Task: estimate the DFT (r2SCAN) result for HgIn2GeAs4 (Pmn21).
Answer: ρ 6.18 g cm⁻³, ΔE vs. competing phases 38 meV per atom, cohesive energy 2.76 eV atom⁻¹ and D(EF) 0.00 per eV per atom

Q: What does r²SCAN with HSE06 band edges give for interstitial N in Hf3N4 (C2/m) (in the growth that favours it most) (remark: further charges may be stable)?
A: The ΔEf(q = +1) with the Fermi energy at the VBM is 2.54 eV, the ΔEf(q = 0) with the Fermi energy at the VBM is 3.46 eV, the ΔEf(q = -1) with the Fermi energy at the VBM is 5.29 eV and the ΔEf(q = -2) with the Fermi energy at the VBM is 7.58 eV.

Task: estimate the r²SCAN+rVV10 result for monoclinic Cd2HgTe3 (Cc, no. 9) (T = 300 K).
Answer: κL along a 0.89 W m⁻¹ K⁻¹, κ_lat (b axis) 0.80 W m⁻¹ K⁻¹ and lattice part of the thermal conductivity along c 0.92 W m⁻¹ K⁻¹

Task: estimate the DFT (r2SCAN) result for cubic FeMnTaGe (F-43m, no. 216).
Answer: powder SHG coefficient 13.5 pm/V, max. d_SHG (all polarizations parallel) 18.4 pm/V, RI 5.278 and Miller's ratio 0.001 pm/V

Q: What does r²SCAN+rVV10 give for rhombohedral ZrTeS (R3m, no. 160)?
A: The Zr 4d contribution to N(EF) in states per eV per Zr atom is 0.13, the Te 5s contribution to N(EF) in states per eV per Te atom is 0.001, the Te 5p contribution to N(EF) in states per eV per Te atom is 0.022 and the S 3p contribution to N(EF) in states per eV per S atom is 0.035.

Q: What does DFT (r2SCAN) give for La2Ga3Si (Pmm2)?
A: The minimum gallium–silicon bond distance d_min is 2.42 Å, the nearest-neighbour Ga–Ga distance is 2.43 Å, the minimum lanthanum–gallium bond distance d_min is 3.30 Å and the minimum lanthanum–silicon bond distance d_min is 3.30 Å.

Task: estimate the DFT (r2SCAN) result for hexagonal Ga3Ag6Ba2 (P-62m, no. 189).
Answer: lightness in the CIE L*a*b* color space 85, CIE 1976 a* coordinate -2, yellowness (b*) 5 and C* 6

Q: What does hybrid DFT (HSE06) give for Rb2ScInO4 (P-3m1)?
A: The calculated VBM–CBM gap is 4.2 eV.

Task: estimate the DFT (r2SCAN) result for rhombohedral Sc8C3O3N (R-3m, no. 166).
Answer: density of states at the Fermi level 0.19 per eV per atom

Q: What does r²SCAN+rVV10 and r²SCAN give for orthorhombic MgCaSrSbAs (Cmc21, no. 36)?
A: The Froehlich coupling parameter of the electron polaron is 0.885, the e⁻ polaron binding energy is 21 meV, the polaronic electron mass is 0.40 m_0, the Fröhlich electron-phonon coupling parameter for holes is 0.881, the hole polaron binding energy is 21 meV and the hole polaron effective mass is 0.42 m_0.

Q: What does vdW-DF-cx give for rhombohedral WPtSe4 (R-3m, no. 166) (periodic 1/1 multilayer)?
A: The near-Fermi-level density of states (DOS, window half-width ≈ 0.4 eV) is 0.328 states/eV per atom.

Q: What does SevenNet-l3i5 (machine-learned potential) give for monoclinic hafnium germanate (P21/c, no. 14)?
A: The formation energy per atom is -2.5 eV atom⁻¹.

Task: estimate the DFT (r2SCAN) result for LiAc2BiO6 (P21/c).
Answer: convex hull distance ΔE_hull 0.0 meV per atom, cohesive energy 5.36 eV atom⁻¹, ρ 8.86 g cm⁻³ and formation energy E_f calculated with spin–orbit coupling (SOC) -2.520 eV atom⁻¹

Task: estimate the r²SCAN+U result for monoclinic VFeO3 (P21/c, no. 14).
Answer: elastic constant C46 -0.3 GPa

Task: estimate the hybrid DFT (HSE06) result for the XPS O 1s signal of rhombohedral perovskite lanthanum aluminium oxide.
Answer: core-level binding energy referenced to the VBM 526.64 eV

Task: estimate the DFT (r2SCAN) result for a Ru substitutional on Sn in tetragonal stannic sulfide (I41/amd, no. 141) (1 out of 8).
Answer: lattice parameter along the a axis 7.354 Å, lattice constant c 10.36 Å, mean dopant-site bond length (CN = 6) 2.402 Å and volumetric strain based on volume per atom -1.456 %

Q: What does DFT (PBEsol) give for monoclinic ZrHf2Pb2O8 (C2/m, no. 12) (P = 5 GPa)?
A: The strong-absorption edge at α = 10 × 10⁴ cm⁻¹ is 3.782 eV, the R at 589 nm is 17.24 %, the index of refraction at 589 nm is 2.420, the Im(ñ) at 589 nm is 0.000, the index of refraction at 193 nm is 2.307 and the Im(ñ) at 193 nm is 1.622.

Task: estimate the CAM-B3LYP result for tetragonal AuNaBa2O4 (P4/mmm, no. 123).
Answer: average volume per atom 17 Å³ per atom

Q: What does r²SCAN+rVV10 with HSE06 band edges give for a film of Si2N2O (110) on cubic C (100)?
A: The ΔEv (film relative to the substrate) is -1.60 eV and the ΔEc (film relative to the substrate) is -0.254 eV.

Q: What does DFT (r2SCAN) give for the (101) surface of Cs3Li2InSn3 (Pnma)?
A: The surface energy γ is 0.1 J/m2.

Task: estimate the r²SCAN+rVV10 result for C4H8N2O2S (P-1).
Answer: N 2p PDOS per atom integrated over occupied states 2.6, mean energy of the filled nitrogen 2p states measured from the valence band edge -6.22 eV, S 3p PDOS per atom integrated over occupied states 3.8 and mean energy of the filled sulfur 3p states measured from the valence band edge -2.83 eV

Task: estimate the DFT (r2SCAN) result for Ti6SnBi2 (P-62m) (on the lattice of Zr6SnBi2).
Answer: bulk modulus K 35 GPa

Task: estimate the DFT (r2SCAN) result for triclinic Ca2P2O7·2H2O (T = 300 K).
Answer: a-axis lattice thermal conductivity of a single 100 nm grain 2.3 W m⁻¹ K⁻¹, lattice thermal conductivity along the b axis within a single 100 nm grain 1.7 W m⁻¹ K⁻¹ and intragranular κ_lat along the c axis (grain size 100 nm) 1.8 W m⁻¹ K⁻¹

Task: estimate the DFT (r2SCAN) result for TaNb2C2 (Immm).
Answer: average volume per atom 13 Å³ per atom

Task: estimate the hybrid DFT (HSE06) result for a native Ga interstitial in tetragonal GaZn2PN4 (I-4, no. 82).
Answer: transition level ε(+/0) measured from the VBM 3.40 eV and transition level ε(+/0) measured down from the CBM 0.48 eV

Q: What does r²SCAN+rVV10 with HSE06 band edges give for a film of KPrS2 (0001) on YNbO4 (22-1) (remark: 4f levels left out)?
A: The ΔEv (film relative to the substrate) is 4.34 eV and the ΔEc (film relative to the substrate) is 2.23 eV.

Task: estimate the r²SCAN+rVV10 result for the (310) surface plane of monoclinic IrBa6O2 (C2/c, no. 15) (terminated by half a plane of Ba, with Ba, Ba, Ir, Ir and Ba beneath).
Answer: workfunction 2.5 eV

Q: What does r²SCAN+rVV10 give for orthorhombic SiSe2 (Ibam)?
A: The rigidity modulus is 7 GPa and the elastic modulus (E) is 18 GPa.

Q: What does r²SCAN+rVV10 give for Ag2SnSe3 (Fdd2)?
A: The Ag 4d PDOS per atom integrated over occupied states is 9.8, the mean energy of the filled silver 4d states measured from the valence band edge is -3.61 eV, the Sn 5s PDOS per atom integrated over occupied states is 1.3, the mean energy of the filled tin 5s states measured from the valence band edge is -8.40 eV, the Sn 5p PDOS per atom integrated over occupied states is 2.1 and the Se 4p PDOS per atom integrated over occupied states is 4.6.

Task: estimate the r²SCAN+rVV10 result for rhombohedral Mg5Se4S (R-3m, no. 166).
Answer: bulk modulus K 70 GPa

Task: estimate the hybrid DFT (HSE06) result for a Cd substitutional on In (site 1 of 4) in monoclinic In4NPAs2 (Pm, no. 6) (1 out of 16).
Answer: substitutional energy 1.1 eV

Task: estimate the DFT (PBEsol) result for monoclinic WCoCa2O6 (P21/c, no. 14) (in the ferromagnetic phase).
Answer: magnetic moment per atom 0.3 Bohr magnetons per atom